Computed values

compound  space group  case  theory  remark  net magnetization [μB/atom]
Sc₂Co  I4/mcm  -  rVV10  -  0.0
Ba₃Rh₂O₉  R-3c  -  r2SCAN  -  0.0
Cs₂Co₃NbS₄  C222  -  r2SCAN  the magnetic order is undecided  0.0
CuRu₂O₆  P4₂/mnm  -  r²SCAN+U  -  0.0
CoPtB  Fdd2  -  r2SCAN  -  0.2
V₁₄MoIr  P4/mmm  -  r2SCAN  -  0.1
GaAlTeO₆  P-42₁m  -  HSE06  -  0.0
Hf2Fe3Al  R-3m  -  r2SCAN  -  0.7
scheelite-type PrAsO₄  -  (001) facet, thickness t = 5.7 Å  PBEsol+SOC  -  0.3
Sr₂MnReN₄  Pmmn  -  r2SCAN  -  0.0
TiRu3B2  Amm2  -  r2SCAN  -  0.0
CuBe3AlO5  P63mc  -  r2SCAN  -  0.0
Sr₅La₁₉Bi₃S₂₉  P1  -  r2SCAN  -  0.0
Ta2MnSi3  P63/mmc  -  r2SCAN  -  0.2
Be2B2O5  Imm2  -  r2SCAN  -  0.0
Ti4Nb2Mo  P-1  -  r2SCAN  -  0.0
Ba₈Sr₇Bi₈MgIn₈O₄₈  P1  -  B3LYP  -  0.0
Ga₂TeF₄  P2₁/c  -  r2SCAN  -  0.0
half-Heusler YNiSb  -  -  r2SCAN  -  0.0
MnHf3Se7  Pnma  -  r²SCAN+rVV10  -  0.0
TiFeCuGa  F-43m  -  r2SCAN  -  0.0
L12 Pt₃In  Pm-3m  -  r2SCAN  -  0.0
ReIr₃  P6₃/mmc  -  r2SCAN  -  0.0
Zr₃Au₄Al₂  C2/m  -  r2SCAN  -  0.0
Tl₂InUS₄  P2/m  -  r²SCAN+rVV10  -  0.3
TlAgNpS3  Cmcm  -  r2SCAN  -  0.0
ErFe₄P₂  P4₂/mnm  -  r2SCAN  4f moments left out  1.5
YNb₂Pd₉  P4/mmm  -  r2SCAN  -  0.1
InUCl6  R-3  -  r²SCAN+U  -  0.0
HgCd₂Te₃  Cc  -  r2SCAN  -  0.0
Ti₉Se₂  Pbam  -  r2SCAN  -  0.0
Sc4Ir8GaAl2Sn  P4/mmm  -  PBEsol  -  0.0